Simulation summary

| Crystal | Space group | Method | Net moment [μB/formula unit] |
|---|---|---|---|
| Pb4Sb2Te | #166 | r2SCAN | 0.00 |